DFT results

hexagonal diamond silicon (P6<sub>3</sub>/mmc), strained +1.5% in shear between [1-100] and [11-20] by PBEsol (remark: doubtful: the gap is so narrow that the bands may be crossed or inverted) => calculated direct band gap 0.893 eV [observed: unstrained Si (Fd-3m): smallest direct gap 3.45 eV (low temperature)]
yttrium iron bromide (Y<sub>2</sub>FeBr<sub>2</sub>) (P2<sub>1</sub>/m) by r2SCAN+rVV10 => density 4.87 g/cm3, cohesive energy per atom 4.41 eV per atom, total density of states (TDOS) at E<sub>F</sub> 0.397 per eV per atom